Simulation summary

AlY<sub>7</sub>S<sub>5</sub> [Cmcm]
functional: DFT-HSE06
calculated E<sub>g</sub>: 0.0 eV

Np<sub>2</sub>CdLiO<sub>8</sub> [C2/m]
functional: DFT-HSE06
calculated E<sub>g</sub>: 2.3 eV

NiAs-type BaO [P63/mmc], +1.2% uniaxial strain along [1-100]
functional: DFT-PBEsol
calculated E<sub>g</sub>: 2.4 eV
measured: unstrained BaO (phase not stated): band gap 3.98 eV (2 K, direct, at X)

ZnMnBaF<sub>6</sub> [P312]
functional: DFT-HSE06
calculated E<sub>g</sub>: 4.7 eV

Rb2NaInF6 [I4/m], +3.6% biaxial strain in the (110) plane, other dimensions held
functional: DFT (LDA)
calculated E<sub>g</sub>: 5.0 eV

NbNi4P2 [P42/mnm], (001) surface, 8.8 Å film
functional: DFT-HSE06
calculated E<sub>g</sub>: 0.0 eV

Ni<sub>2</sub>YLa<sub>2</sub> [Cmmm]
functional: DFT-HSE06
calculated E<sub>g</sub>: 0.0 eV

SnHfO<sub>4</sub> [P2/c]
functional: DD-r2SCANH with spin-orbit coupling
calculated E<sub>g</sub>: 6.3 eV